Computed values

formula, symmetry, case, theory, remark, E_f [eV]
Cd2HgSeTe2, C2, "neutral Hg-on-Te antisite, 24-atom cell, from the pure elements", DFT (LDA), doubtful: it includes the strain energy of another functional's geometry, 1.4
rhombohedral ordered In0.2Ga0.8As0.2Sb0.8, "R3m, no. 160", "Ga_i⁰, 30-atom cell, from the pure elements", hybrid DFT (HSE06), doubtful: it includes the strain energy of another functional's geometry, 2.0
tetragonal TaWRu6, "P4/mmm, no. 123", "W_Ru⁰ (next to 8 Ru, 2 Ta and 2 W), 32-atom cell, from the pure elements", PET-OMat-S (machine-learned potential), -, 0.5
orthorhombic ordered Hg0.5Zn0.5Te, "Pna21, no. 33", "Zn_Hg⁰, 32-atom cell, from the pure elements", hybrid DFT (HSE06), doubtful: it includes the strain energy of another functional's geometry, -0.6
Mg14YSn, Amm2, "neutral C interstitial, 32-atom cell, from the pure elements", DFT-PBEsol, -, 0.5
CaRu6P4, P-6m2, "neutral Ru vacancy (11-fold site), 33-atom cell, from the pure elements", PET-MAD-S 1.6 (machine-learned potential), -, 1.2
orthorhombic calcium hafnate, "Pnma, no. 62", "V_O⁰, O-rich", DFT (r2SCAN), -, 7.2
tetragonal Nb8Pd, "I4/mmm, no. 139", "Pd_Nb⁰ (8-fold site), 27-atom cell, Pd-rich", DFT-PBEsol, -, -0.3
monoclinic Li3LuBr6, "C2, no. 5", "O_i⁰, 50-atom cell, from the pure elements", DFT (r2SCAN), -, 0.3
rhombohedral ordered In0.8Ga0.2As0.2Sb0.8, "R3m, no. 160", "V_Sb⁰ (site 2 of 4), 30-atom cell, from the pure elements", hybrid DFT (HSE06), doubtful: it includes the strain energy of another functional's geometry, 2.6
tetragonal ordered CsSrP0.5As0.5, "P4mm, no. 99", "V_Sr⁰, 24-atom cell, from the pure elements", hybrid DFT (HSE06), doubtful: it includes the strain energy of another functional's geometry, 4.2
orthorhombic GaSI, "Pmn21, no. 31", "V_S⁰, 36-atom cell, from the pure elements", rVV10, -, 2.7
orthorhombic BaNb2O6 (barium metaniobate), "Pbam, no. 55", "V_Nb⁰, Nb-rich", DFT (r2SCAN), -, 13.7
tetragonal CuZr2Sb3, "P-4m2, no. 115", "V_Zr⁰, 24-atom cell, from the pure elements", PET-OMat-S (machine-learned potential), -, 2.9
Ti2NAs, R3m, "neutral Ti vacancy (site 1 of 2), 28-atom cell, from the pure elements", DFT-PBEsol, -, 3.9
trigonal BaSr2MgSi2O8, "P-3m1, no. 164", "V_Mg⁰, Mg-rich", DFT (r2SCAN), -, 9.6
NiTa2S6, -, "neutral S vacancy (next to 1 Ni and 2 Ta) in a sheet, 27-atom cell, from the pure elements", PET-OMat-S (machine-learned potential), -, 2.1
tetragonal Y3Si2, "P4/mbm, no. 127", "V_Y⁰ (6-fold site), 30-atom cell, Y-rich", r²SCAN+rVV10, -, 3.0
rhombohedral MgSc4Ir2Cu, "R-3m, no. 166", "Cu_Ir⁰, 32-atom cell, from the pure elements", optB88-vdW, doubtful: it includes the strain energy of another functional's geometry, 1.8
trigonal Cd5ZnS4Te2, "P3m1, no. 156", "V_S⁰ (site 3 of 4), 36-atom cell, from the pure elements", r²SCAN+SOC, doubtful: it includes the strain energy of another functional's geometry, 3.5
trigonal BaCoO2, "P3121, no. 152", "V_Co⁰, 36-atom cell, from the pure elements", vdW-DF-C09, doubtful: it includes the strain energy of another functional's geometry, -0.3
M'-type yttrium tantalate, -, "V_O⁰, O-rich", DFT (r2SCAN), -, 6.3
monoclinic Y4Mg3Pt2, "P2/m, no. 10", "V_Y⁰, Y-rich", DFT (r2SCAN), -, 2.2
Sr4Bi2Sb, I-42d, "neutral Bi vacancy, 28-atom cell, from the pure elements", hybrid DFT (HSE06), doubtful: it includes the strain energy of another functional's geometry, 0.1